DFT results

[PBEsol+DMFT] Ge4 Ni2 Ti1 Zr1 (P4mm, no. 99), under an applied pressure of 5 GPa: γ_el = 13.080 mJ/(mol K²)
[PBEsol+DMFT] D019 TiAl3: γ_el = 6.260 mJ/(mol K²)
[PBEsol+DMFT] Au2 Ni1 Ru1 (P4mm, no. 99): γ_el = 14.492 mJ/(mol K²)
[PBEsol+DMFT] Nb1 Sb1 Zr1 (I4/mmm, no. 139): γ_el = 4.095 mJ/(mol K²)